Computed values

r2SCAN+rVV10 gives Cs2HgBr (Cmcm) a ρλ along the worst axis of 944 ×10⁻¹⁶ Ω m².
r²SCAN gives La2Rh3CuSi4 (P-4m2) a ρλ along the worst axis of 30.9 ×10⁻¹⁶ Ω m².